Simulation summary

| crystal | symmetry | case | method | remark | result | experiment |
|---|---|---|---|---|---|---|
| InCu2Er2 | P4/mbm | - | DFT-r2SCAN | - | energy above hull 0.0 meV/atom; states at Fermi level 0.76 per eV per atom; unenhanced Sommerfeld coefficient 8.95 mJ/(mol K²); density 9.45 g/cm³ | - |
| AgPd3 | Pm-3m | (001)-plane biaxial strain: -0.75% | PBEsol+DMFT | - | electronic heat capacity coefficient γ 12.144 mJ/(mol K²) | - |
| CuCo4Ti5 | P4/mmm | - | PBEsol+DMFT | - | electronic heat capacity coefficient γ 50.44 mJ/(mol K²) | - |
| Sc4Ni2RuIn | R-3m | - | DFT-r2SCAN | - | energy above hull 72 meV/atom; cohesive energy 4.75 eV/atom; states at Fermi level 0.45 per eV per atom; unenhanced Sommerfeld coefficient 8.48 mJ/(mol K²); density 6.05 g/cm³ | - |
| Ga2Ag3Ba | Cmcm | - | DFT-r2SCAN | - | energy above hull 26 meV/atom; cohesive energy 2.99 eV/atom; states at Fermi level 0.46 per eV per atom; unenhanced Sommerfeld coefficient 6.54 mJ/(mol K²); density 7.46 g/cm³ | - |
| SnZn3Sc4 | R-3m | - | DFT-r2SCAN | - | energy above hull 54 meV/atom; cohesive energy 3.44 eV/atom; states at Fermi level 0.67 per eV per atom; unenhanced Sommerfeld coefficient 12.64 mJ/(mol K²); density 5.28 g/cm³; formation energy with spin-orbit coupling -0.469 eV/atom | - |
| Ca2O2F2 | C2/m | - | DFT-r2SCAN | - | vibrational entropy (50 K) 4.2 J/(mol K); vibrational entropy (100 K) 24.6 J/(mol K); vibrational entropy (200 K) 80.4 J/(mol K); vibrational entropy (298 K) 126.6 J/(mol K); vibrational entropy (600 K) 220.8 J/(mol K); vibrational entropy (1000 K) 294.6 J/(mol K) | - |
| Al2CuIr2NiTi2 | P-4m2 | - | DFT-r2SCAN | - | energy above hull 0.0 meV/atom; cohesive energy 5.72 eV/atom; states at Fermi level 0.40 per eV per atom; unenhanced Sommerfeld coefficient 7.60 mJ/(mol K²); density 9.92 g/cm³; formation energy with spin-orbit coupling -0.790 eV/atom | - |
| TiBe2C2 | P-3m1 | at: M | r2SCAN, harmonic | - | ratio of the lowest phonon gap's upper edge to its lower (1 if there is no gap) by r2SCAN 1; zero-point energy by r2SCAN 101.2 meV per atom; vibrational entropy at 298 K by r2SCAN 45.0 J/(mol K); lowest phonon at M (negative if imaginary) by r2SCAN 224 cm⁻¹ | - |
| AgCu | Pmmn | - | DFT-r2SCAN | - | lowest optical phonon at the zone centre (negative if imaginary) 83.99 cm⁻¹; mean linear thermal expansion coefficient at 300 K 19.48 10⁻⁶/K; mean Grüneisen parameter at 300 K 2.635; heat capacity at constant pressure at 300 K 50.82 J/(mol K); entropy at 298.15 K 79.52 J/(mol K) | - |
| Ti3IrCo2 | P-3m1 | - | PBEsol+DMFT | - | electronic heat capacity coefficient γ 38.520 mJ/(mol K²) | - |
| Ni2TaZr | Amm2 | - | DFT-r2SCAN | - | energy above hull 89 meV/atom; cohesive energy 6.03 eV/atom; states at Fermi level 0.82 per eV per atom; unenhanced Sommerfeld coefficient 7.68 mJ/(mol K²); density 10.51 g/cm³; formation energy with spin-orbit coupling -0.292 eV/atom | - |
| Zr5Sn3 | P63/mcm | - | DFT-r2SCAN | - | vibrational entropy (50 K) 28.0 J/(mol K); vibrational entropy (100 K) 97.6 J/(mol K); vibrational entropy (200 K) 209.6 J/(mol K); vibrational entropy (298 K) 283.2 J/(mol K); vibrational entropy (600 K) 419.2 J/(mol K); vibrational entropy (1000 K) 520.8 J/(mol K) | - |
| MoV2CrO6 | R3 | - | r2SCAN+U | - | vibrational entropy (50 K) 4 J/(mol K); vibrational entropy (100 K) 25 J/(mol K); vibrational entropy (200 K) 92 J/(mol K); vibrational entropy (298 K) 157 J/(mol K); vibrational entropy (600 K) 305 J/(mol K); vibrational entropy (1000 K) 426 J/(mol K) | - |
| VRuRh2 | P4/mmm | - | DFT-r2SCAN | - | energy above hull 33 meV/atom; cohesive energy 5.78 eV/atom; states at Fermi level 0.80 per eV per atom; unenhanced Sommerfeld coefficient 7.52 mJ/(mol K²); density 11.07 g/cm³ | - |
| YLa | R-3m | - | DFT-r2SCAN | - | energy above hull 33 meV/atom; cohesive energy 3.99 eV/atom; states at Fermi level 1.07 per eV per atom; unenhanced Sommerfeld coefficient 5.06 mJ/(mol K²); density 5.43 g/cm³ | - |
| Nb3Ir4Zn | P4/mmm | - | DFT-r2SCAN | - | energy above hull 59 meV/atom; cohesive energy 6.68 eV/atom; states at Fermi level 0.76 per eV per atom; unenhanced Sommerfeld coefficient 14.40 mJ/(mol K²); density 15.08 g/cm³; formation energy with spin-orbit coupling -0.512 eV/atom | - |
| amorphous 68SiO2-32CaO (mol%) | - | - | r2SCAN+rVV10 | a learned potential made the glass | vibrational entropy at 300 K 1.95 k_B per atom; zero-point energy 92.6 meV/atom | - |
| Pd3Bi co-doped with Ag (10 of 24 Pd sites) and Al (2 of 8 Bi sites) | - | - | DFT-r2SCAN | it fails the test of stability | volume change on forming from the elements -10.46 %; heat of formation -0.2372 eV/atom; energy above competing phases 0.0613 eV/atom | - |
| C49-titanium disilicide (TiSi2) | - | (100)-plane biaxial strain: +1% | PBEsol+DMFT | - | electronic heat capacity coefficient γ 1.848 mJ/(mol K²) | unstrained TiSi2 (face-centred orthorhombic, Fddd): Sommerfeld coefficient 3.36 mJ/(mol K²) (single crystal, low-temperature heat capacity) |
| In8RhSc2 | P4/mmm | - | DFT-r2SCAN | - | energy above hull 0.0 meV/atom; cohesive energy 3.41 eV/atom; states at Fermi level 0.35 per eV per atom; unenhanced Sommerfeld coefficient 9.1 mJ/(mol K²); density 7.59 g/cm³ | - |
| vanadium disilicide (VSi2) | I4/mmm | - | PBEsol+DMFT | - | electronic heat capacity coefficient γ 3.309 mJ/(mol K²) | VSi2 (P6222): Sommerfeld coefficient 6.06 mJ/(mol K²) (low-temperature specific heat) |
| BiZn3Au4Ba2 | P-4m2 | - | DFT-r2SCAN | - | energy above hull 100 meV/atom; cohesive energy 2.99 eV/atom; states at Fermi level 0.46 per eV per atom; unenhanced Sommerfeld coefficient 10.9 mJ/(mol K²); density 10.09 g/cm³; formation energy with spin-orbit coupling -0.538 eV/atom | - |
| CoWGe | P-62m | - | PBEsol+DMFT | - | electronic heat capacity coefficient γ 13.818 mJ/(mol K²) | - |